First-principles data

| compound | space group | system | method | remark | result | experiment |
|---|---|---|---|---|---|---|
| Cd2HgSeTe2 | P3m1 | neutral Hg-on-Cd antisite (next to 3 Se and 1 Te), 36-atom cell | hybrid DFT (HSE06) | - | computed max. energy gap near EF 0.444 eV; computed electronic gap between occupied and empty levels 0.444 eV | - |
| GeSb₂Te₄ | No. 160 | - | CAM-B3LYP | - | computed max. energy gap near EF 2.491 eV; computed electronic gap between occupied and empty levels 2.491 eV | - |
| BiNi₂Sc₂Sb | No. 160 | - | HSEsol | - | computed max. energy gap near EF 0.323 eV; computed electronic gap between occupied and empty levels 0.323 eV | - |
| SnTiBa₂O₆ | No. 225 | - | HISS | - | computed max. energy gap near EF 5.307 eV; computed electronic gap between occupied and empty levels 5.307 eV | - |
| ZnLiCl₃ | No. 12 | Xeᵢ× defect, 30-atom supercell | HSE06+D3(BJ) | - | computed max. energy gap near EF 5.307 eV; computed electronic gap between occupied and empty levels 5.307 eV | - |
| anatase titania | - | K on the Ti site, 1 in 10 | ωB97X | doubtful | computed max. energy gap near EF 3.439 eV; total magnetic moment per cell 2.75 μ_B; highest spin moment of any atom 0.735 μ_B | undoped TiO2 (anatase, I41/amd): band gap = 3.2 eV (bulk) |
| GaScY₂N₄ | No. 12 | Sc_Ga× defect, 32-atom supercell | DD-r2SCANH | - | computed max. energy gap near EF 1.577 eV; computed electronic gap between occupied and empty levels 1.577 eV | - |